formula; symmetry; functional; result
tetragonal FeTcTi2; P4/mmm, no. 123; r2SCAN meta-GGA; formation energy -0.36 eV atom⁻¹
Ca2MgIr4P3; P-4m2; r2SCAN meta-GGA; "size of the Mg NMR quadrupolar coupling C_Q 2.48 MHz; Mg NQR frequency ν_NQR (highest line) 0.745 MHz"
Ti6Al2O; P-3m1; r2SCAN meta-GGA; "size of the Al NMR quadrupolar coupling C_Q 1.20 MHz; Al NQR frequency ν_NQR (highest line) 0.361 MHz; electric field gradient V_zz at O -0.84 ×10²¹ V/m²; EFG asymmetry parameter η at the O site 0.00; size of the O NMR quadrupolar coupling C_Q 0.522 MHz; O NQR frequency ν_NQR (highest line) 0.157 MHz"
trigonal InSSbSe2; P3m1, no. 156; r2SCAN+rVV10; computed smallest direct gap 0.663 eV